r2SCAN+rVV10 gives Cs2AgMnS4 (Fddd) a hole mass (along a) of 0.68 m_e, a hole mass (along c) of 5.8 m_e and a hole mass (along b) of 28 m_e.
PBEsol predicts that CuPd2Sc (No. 123) has a lowest optical phonon at the zone centre (negative if imaginary) of 143.7 cm⁻¹, a resistivity from phonons at 300 K (in the basal plane) of 18.23 μΩ cm, a resistivity from phonons at 300 K (along c) of 12.43 μΩ cm, an electron-phonon coupling constant λ of 0.097 and an electrons' mean free path at 300 K of 47.15 nm.
r²SCAN predicts that Pt3FeY2Si4 (No. 115) (remark: metallic, and in good metals electrons carry most of the heat) has a bulk over shear modulus of 2.49, a longitudinal sound speed of 4.89 km/s, a transverse sound speed of 2.50 km/s, a mean sound speed of 2.80 km/s, a Debye temperature of 326 K and a minimum lattice thermal conductivity of 0.84 W/(m K).
PBEsol gives TiCuO3 (No. 62) a volume of 10 Å³ per atom.
r²SCAN predicts that a (0001)-oriented surface of Hf2Se (No. 194) has a surface energy of 1.3 J/m².
r²SCAN gives Tc2Sr2BaO7 (No. 139) a bulk modulus of 154 GPa.
HSE06 gives BeLiKTe2 (No. 156) a theoretical band gap of 2.4 eV.
r2SCAN+rVV10 gives Pm-3m BaMoO3(100) on Pm-3m KMgF3(100) (remark: this method failed a lab check: work of separation) a work of separation of 1.88 J/m².
r2SCAN+D3(BJ) predicts that InGa2B2As5 (R3m) has a theoretical band gap of 0.0 eV.
r²SCAN gives the (101) surface of BiCuOSe (P4/nmm) (ending in Se over CuO) a surface energy of 0.6 J/m².
PBEsol predicts that In3Ga4SbAs6 (R3m) (+2% biaxial strain in the (0001) plane, other dimensions held) has a theoretical band gap of 0.0 eV.
PBEsol predicts that a slab model of the (110) surface of GaZnPdRh (thickness ≈ 8 Å, Sn substituted for the outermost Ga) has a work function of 4.7 eV.
r²SCAN predicts that AuPdSc (No. 107) has an interband ε2 (0.5 eV) of 19, an interband ε2 (0.75 eV) of 29, an interband ε2 (1 eV) of 29, an interband ε2 (1.25 eV) of 25, an interband ε2 (1.5 eV) of 12 and an interband ε2 (2 eV) of 5.3.
r2SCAN+U gives Fe3Mn5Ca2Sr6O24 (No. 3) a states at the Fermi level of 0.080 per eV per atom.
HSE06 gives TiC2O6 (No. 205) an energy of formation of -1.9 eV per atom.
HSE06, corrected for spin-orbit coupling gives orthorhombic SnS (No. 62) an energy of formation of -0.4 eV per atom. In experiments on SnS (Pnma), the formation enthalpy is -24 kcal/mol (298 K).